Calculated properties

* MgTi$_{4}$Se$_{8}$ (magnesium titanium selenide) (R$\bar{3}$m, no. 166): r2SCAN electric field gradient V$_{zz}$ at Mg -0.06 ×10²¹ V/m², asymmetry parameter of the electric field gradient at Mg 0.00, magnitude of the Mg quadrupole coupling constant 0.290 MHz, highest zero-field quadrupole resonance frequency of the Mg nuclei 0.087 MHz
* Hg$_{4}$Zn$_{4}$Se$_{7}$Te (P3m1, no. 156): Stillinger-Weber (force field) K$_{0}$ 59 GPa
* AgMoO$_{2}$(AsO$_{4}$) (P2$_{1}$2$_{1}$2$_{1}$, no. 19): r2SCAN E$_{hull}$ 0.0 meV per atom, cohesion energy 4.62 eV per atom, calculated density 5.05 g/cm^3
* Mg$_{4}$PdIn$_{3}$ intermetallic (P4/mmm, no. 123): r2SCAN avg. Bader charge (Mg) 1.49 e, avg. Bader charge (Pd) -2.04 e, avg. Bader charge (In) -1.31 e